Simulation summary

With r²SCAN+DMFT at 600 K with a fixed double counting, we obtain for cobalt nickel silicide (Co3NiSi8) (Pm-3m, no. 221) a magnetic-ion PDOS normalized to the total DOS at the poorer DMFT gap edge (0 when the gap is absent or determined by a wide band) of 0.00 % and an electronic heat capacity coefficient by DMFT of 8 mJ/(mol K²).